First-principles data

[PET-MAD-S 1.6+D3(BJ) (machine-learned potential)] SnPt2S6 (space group P-31m): cell volume V (9 atoms) = 183.4 Å³, volume per atom = 20.37 Å³
[DFT-LDA] ScAl2GaO6 (space group R3): cell volume V (hexagonal axes, Z = 3) = 279.9 Å³, volume per atom = 9.329 Å³
[GGA-PBE] corundum-type Cr2O3: cell volume V (hexagonal axes) = 291.6 Å³, number of formula units Z = 6
[r²SCAN] Cs4CuAu3Ge4S16 (space group Cmmm): cell volume V = 1910 Å³, number of formula units Z = 2, volume per atom = 34.11 Å³
[PET-MAD-S 1.6+D3(BJ) (machine-learned potential)] Cs2UO4 (space group I4/mmm): cell volume V (Z = 2) = 282.9 Å³
[r²SCAN+U] YCr2AsO8 (space group Cm): cell volume V = 323.8 Å³, number of atoms in the cell = 24, volume per atom = 13.49 Å³
[RPBE] ZnSe: cell volume V = 195.8 Å³, number of atoms in the cell = 8, volume per atom = 24.48 Å³
[SevenNet-l3i5 (machine-learned potential)] Nb5C2N3 (space group R-3m): cell volume V (hexagonal axes) = 336.7 Å³, number of atoms in the cell = 30, volume per atom = 11.22 Å³
[rSCAN] SnGe5 (space group Imm2): cell volume V = 298.5 Å³, number of formula units Z = 2
[GGA-PBEsol] Cu2InGaTe4 (space group I-4): cell volume V = 470.3 Å³, number of atoms in the cell = 16
[r²SCAN+rVV10] LiAsTeO6 (space group P312): cell volume V = 98.46 Å³, number of formula units Z = 1
[optB88-vdW] TlIrTe2 (space group P-3m1): cell volume V (4 atoms) = 115.6 Å³